{"compound": "ilmenite-type zinc metatitanate", "system": "+2.25% [0001] uniaxial strain", "method": "HSE06+BSE", "Eb (lowest direct exciton) [eV]": 0.414, "lowest bright exciton energy [eV]": 4.380, "refractive index at λ = 589 nm from the Bethe–Salpeter equation": 2.396}
{"compound": "YMgAu₂Ga₂", "space_group": "P3̄m1", "method": "r2SCAN", "remark": "metallic, and in good metals electrons carry most of the heat", "ratio of bulk to shear moduli (K/G)": 2.47, "longitudinal elastic wave velocity (vl) [km s⁻¹]": 3.94, "shear wave velocity [km s⁻¹]": 2.02, "average sound velocity [km s⁻¹]": 2.26, "TD [K]": 252, "theoretical minimum κL [W/m-K]": 0.62}